Calculated properties

CaLa2VO6 [R-3] / r²SCAN+U / effective mass of conduction electrons within the a–b plane 9.1 m0 / electron effective mass along the c axis 4.8 m0